crystal & symmetry & theory & result \\
\hline
Mg$_{2}$ZrO$_{4}$ & P4$_{1}$22, no. 91 & DFT (r2SCAN) & cell volume V 330.4 Å³; number of formula units Z 4 \\
Fe$_{5}$Al$_{6}$ & Immm, no. 71 & DFT-PBEsol & conventional cell volume (22 atoms) 278.6 Å³ \\
Mn4Al11 & P-1 & DFT (r2SCAN) & volume of the conventional unit cell (Z = 1) 213.3 Å³; volume per atom 14.22 Å³ \\
PdAuSnBi & P3m1, no. 156 & PET-MAD-S 1.6 (machine-learned potential) & unit cell volume (Z = 1) 91.95 Å³; volume per atom 22.99 Å³ \\